DFT results

V3Cu4 [P6/mmm] by HSE06 hybrid DFT → unit cell volume (Z = 1) 89.24 Å³
LiScO2 [R-3m] by r2SCANh → conventional cell volume (hexagonal axes, Z = 3) 120.8 Å³
Hg2Zn2S2TeSe [Cm] by Stillinger-Weber (force field) → volume of the unit cell 400.5 Å³, number of formula units Z 2
IrPtSi2 [P21/m] by DFT (PBE) → unit-cell volume 119.4 Å³, number of atoms in the cell 8
Zn2AsN3 [Cmc21] by r2SCAN+rVV10 → unit cell volume 273.4 Å³, number of formula units Z 4
Pb3GeSn2 [Cm] by DFT (PBE) → cell volume V (Z = 2) 454.7 Å³
HgZn7S7Se [P3m1] by r2SCAN meta-GGA → unit-cell volume 329.8 Å³, number of atoms in the cell 16
Ru2Ge3 [I4/mmm] by MACE-MPA-0 (machine-learned potential) → conventional cell volume (Z = 2) 146.0 Å³, volume per atom 14.60 Å³
Ca2La4CoNi3 [Cm] by DFT (PBEsol) → unit cell volume 502.8 Å³, number of atoms in the cell 20
cubic PbHfO3 [Pm-3m] by DFT (PBE) → unit cell volume (Z = 1) 71.96 Å³
Ta3Ir2In3 [P-62m] by DFT-LDA → unit-cell volume (Z = 1) 141.2 Å³, volume per atom 17.66 Å³
SnGe9 [Imm2] by DFT (PBEsol) → unit cell volume 480.6 Å³, number of formula units Z 2, volume per atom 24.03 Å³